First-principles data

1. K4BiNp3S8 [R-3m]: r²SCAN+rVV10 shifted to the HSE06 gap theoretical onset energy in excess of the band gap Eg 0.03 eV, direct absorption onset at α = 10 μm⁻¹ 1.89 eV, direct absorption coefficient at 589 nm 16 per μm, ideal solar cell efficiency for a 0.5 μm thick absorber with direct absorption only 29.0 %
2. Cu₂MnCl₆ [P2₁/c]: r²SCAN+U shifted to the HSE06 gap theoretical onset energy in excess of the band gap Eg 0.05 eV, direct absorption onset at α = 10 μm⁻¹ 1.83 eV, direct absorption coefficient at 589 nm 2.4 per μm, ideal solar cell efficiency for a 0.5 μm thick absorber with direct absorption only 28.1 %
3. UGeCl6 [R-3]: r²SCAN+U shifted to the HSE06 gap theoretical onset energy in excess of the band gap Eg 0.35 eV, direct absorption onset at α = 10 μm⁻¹ 3.73 eV, direct absorption coefficient at 589 nm 0.00 per μm, ideal solar cell efficiency for a 0.5 μm thick absorber with direct absorption only 6.0 %
4. NaInNpBr₆ [P-31c]: r²SCAN+rVV10 shifted to the HSE06 gap theoretical onset energy in excess of the band gap Eg 0.22 eV, direct absorption onset at α = 10 μm⁻¹ 1.76 eV, direct absorption coefficient at 589 nm 1.3 per μm, ideal solar cell efficiency for a 0.5 μm thick absorber with direct absorption only 19.8 %
5. BaCuGaP2 [C2/m]: r²SCAN shifted to the HSE06 gap theoretical onset energy in excess of the band gap Eg 0.54 eV, direct absorption onset at α = 10 μm⁻¹ 2.07 eV, direct absorption coefficient at 589 nm 11 per μm, ideal solar cell efficiency for a 0.5 μm thick absorber with direct absorption only 10.9 %
6. NiHCl₄ [P-1]: r²SCAN+U+rVV10 shifted to the HSE06 gap theoretical onset energy in excess of the band gap Eg 0.10 eV, direct absorption onset at α = 10 μm⁻¹ 3.43 eV, direct absorption coefficient at 589 nm 0.00 per μm, ideal solar cell efficiency for a 0.5 μm thick absorber with direct absorption only 3.8 %
7. NaPaSe₂S [Cmcm]: r²SCAN+rVV10 shifted to the HSE06 gap theoretical onset energy in excess of the band gap Eg 0.15 eV, direct absorption onset at α = 10 μm⁻¹ 2.50 eV, direct absorption coefficient at 589 nm 0.00 per μm, ideal solar cell efficiency for a 0.5 μm thick absorber with direct absorption only 14.2 %
8. K3PrY2Te6 [C2/m]: r²SCAN+rVV10 shifted to the HSE06 gap (remark: 4f levels left out) theoretical onset energy in excess of the band gap Eg 0.87 eV, direct absorption onset at α = 10 μm⁻¹ 2.91 eV, direct absorption coefficient at 589 nm 0.00 per μm, ideal solar cell efficiency for a 0.5 μm thick absorber with direct absorption only 4.8 %
9. RbLi₃Np₂S₆ [C2/m]: r²SCAN+rVV10 shifted to the HSE06 gap theoretical onset energy in excess of the band gap Eg 0.12 eV, direct absorption onset at α = 10 μm⁻¹ 2.64 eV, direct absorption coefficient at 589 nm 0.00 per μm, ideal solar cell efficiency for a 0.5 μm thick absorber with direct absorption only 17.5 %
10. KTlMnF₆ [P-31c]: r²SCAN+U shifted to the HSE06 gap theoretical onset energy in excess of the band gap Eg 0.48 eV, direct absorption onset at α = 10 μm⁻¹ 6.31 eV, direct absorption coefficient at 589 nm 0.00 per μm, ideal solar cell efficiency for a 0.5 μm thick absorber with direct absorption only 3.6 %
11. RbPuH2Br8 [P-1]: r²SCAN+rVV10 shifted to the HSE06 gap theoretical onset energy in excess of the band gap Eg 0.25 eV, direct absorption onset at α = 10 μm⁻¹ 1.92 eV, direct absorption coefficient at 589 nm 14 per μm, ideal solar cell efficiency for a 0.5 μm thick absorber with direct absorption only 24.1 %
12. Na₃ScNp₂S₆ [C2/m]: r²SCAN shifted to the HSE06 gap theoretical onset energy in excess of the band gap Eg 0.34 eV, direct absorption onset at α = 10 μm⁻¹ 1.80 eV, direct absorption coefficient at 589 nm 19 per μm, ideal solar cell efficiency for a 0.5 μm thick absorber with direct absorption only 22.0 %